Computed values

- LiScPtSi (F-43m), -2% biaxial strain in the (001) plane: PBEsol on HSE06 bands with spin–orbit coupling directionally averaged hole mobility at room temperature 176.7 cm² V⁻¹ s⁻¹, average μ_h in the strain plane at room temperature 186.2 cm² V⁻¹ s⁻¹, hole drift mobility perpendicular to the plane of strain (T = 300 K) 157.5 cm² V⁻¹ s⁻¹